Simulation summary

Within DFT (r2SCAN), AlB4N3P2 [Imm2, No. 44] is found to have a unit cell volume of 187.1 Å³ and a number of atoms in the cell of 20.
Within DFT (PBE), silver telluride (Ag2Te) [P2_12_12_1, No. 19] is found to have a unit cell volume of 315.2 Å³ and a number of atoms in the cell of 12.
Within DFT (PBEsol), Bi2Sb2Se3Te3 [C2/m, No. 12] is found to have a volume of the unit cell (20 atoms) of 600.1 Å³.
Within DFT (r2SCAN), Y2Ni3RuGe4 [P-4m2, No. 115] is found to have a cell volume of 160.9 Å³, a number of atoms in the cell of 10 and a volume per atom of 16.09 Å³.
Fe2IrAl3 [P4/mmm] was studied in DFT (r2SCAN), where its unit cell volume equals 77.40 Å³, its number of formula units Z equals 1 and its volume per atom equals 12.90 Å³.
Within hybrid DFT (HSE06), NaLiLuSbS4 [P2/m] is found to have a conventional cell volume (Z = 1) of 169.2 Å³.
Within DFT (r2SCAN), V2Fe2PtNi3 [I4mm, No. 107] is found to have a unit cell volume of 193.1 Å³, a number of atoms in the cell of 16 and a volume per atom of 12.07 Å³.
In3Sc2P5 [R-3m, No. 166] was studied in MACE-MPA-0 (machine-learned potential), where its volume of the conventional unit cell (hexagonal axes) equals 608.3 Å³ and its number of formula units Z equals 3.
VFeCoRh [Pmmm] was studied in DFT (r2SCAN) (remark: doubtful), where its conventional cell volume equals 49.87 Å³ and its number of formula units Z equals 1.
Within DFT (r2SCAN), Ca3CdAl6O12 [R3m] is found to have a unit cell volume (hexagonal axes) of 1047 Å³, a number of formula units Z of 3 and a volume per atom of 15.87 Å³.
ZnSc2GeO6 [P4/mmm] was studied in DFT (r2SCAN), where its volume of the conventional unit cell equals 105.5 Å³, its number of formula units Z equals 1 and its volume per atom equals 10.55 Å³.
In4AlP4Sb [Imm2, No. 44] was studied in DFT-LDA, where its unit-cell volume equals 507.2 Å³ and its number of atoms in the cell equals 20.
Within DFT-LDA, YNi3Au2 [P6/mmm, No. 191] is found to have a cell volume V of 91.53 Å³ and a number of formula units Z of 1.
Within SevenNet-l3i5 (machine-learned potential), V3Nb2 [R-3m, No. 166] is found to have a cell volume (hexagonal axes, 15 atoms) of 230.2 Å³.
Within DFT (PBEsol), Ga3PSb2 [I-4m2, No. 119] is found to have a cell volume (12 atoms) of 306.1 Å³ and a volume per atom of 25.51 Å³.
Within N12, MgCdS2 [R-3m] is found to have a unit cell volume (hexagonal axes) of 282.8 Å³ and a number of atoms in the cell of 12.
RaHfN2 [Cmce, No. 64] was studied in r²SCAN+rVV10, where its unit cell volume equals 665.0 Å³ and its number of formula units Z equals 8.
Within PET-OMat-S (machine-learned potential), Ca4Mg [I4/m, No. 87] is found to have a conventional cell volume (Z = 2) of 380.4 Å³.
Within hybrid DFT (HSE06), PbSi3CGe3 [Pmm2] is found to have a unit cell volume of 162.0 Å³ and a number of atoms in the cell of 8.
Mo2Co2NiSi4 [P3m1] was studied in DFT (PBEsol), where its cell volume equals 121.0 Å³ and its number of formula units Z equals 1.
In2ZrN2S2 [P-6m2, No. 187] was studied in BLYP, where its cell volume equals 133.5 Å³, its number of formula units Z equals 1 and its volume per atom equals 19.07 Å³.
Within PET-OMat-S (machine-learned potential), zinc-blende AlP [F-43m] is found to have a unit cell volume of 167.1 Å³ and a number of formula units Z of 4.
Within DFT (r2SCAN), ErZn2 [Imma, No. 74] is found to have a unit cell volume (Z = 4) of 228.6 Å³ and a volume per atom of 19.05 Å³.
Within DFT (r2SCAN), CaRe9Ru50 [Pm, No. 6] is found to have a cell volume (60 atoms) of 827.4 Å³.
Ag2HgHfSTe3 [Cm, No. 8] was studied in DFT (r2SCAN), where its cell volume (Z = 2) equals 499.2 Å³.
C14H10N2O6V [P-1, No. 2] was studied in r²SCAN+rVV10, where its volume of the conventional unit cell equals 663.3 Å³, its number of atoms in the cell equals 66 and its volume per atom equals 10.05 Å³.
Fe4Si7Ge [Imm2] was studied in optPBE-vdW, where its conventional cell volume equals 368.1 Å³, its number of atoms in the cell equals 24 and its volume per atom equals 15.34 Å³.
CdAlBr5 [Immm, No. 71] was studied in DFT (PBEsol), where its unit cell volume (14 atoms) equals 416.3 Å³ and its volume per atom equals 29.74 Å³.
Within r²SCAN+rVV10, Ba3Sn2As4 [C2/c, No. 15] is found to have a unit cell volume (Z = 4) of 1203 Å³.
Within DFT (r2SCAN), Sr4Rh9Ga5 [R-3m, No. 166] is found to have a volume of the unit cell (hexagonal axes) of 979.0 Å³ and a number of formula units Z of 3.
La2Ni3PtGa4 [P-4m2, No. 115] was studied in DFT (r2SCAN), where its unit cell volume equals 178.5 Å³ and its number of atoms in the cell equals 10.
B20 CoSi [P213] was studied in DFT (PBE), where its cell volume V equals 87.78 Å³ and its number of atoms in the cell equals 8.